Computed values

r²SCAN+rVV10 gives orthorhombic UCePo₄ (space group Imm2) a net spin moment of 0.00 μB per atom. r2SCAN gives tetragonal AlWCo₂ (space group P4/mmm) a net spin moment of 0.00 μB per atom.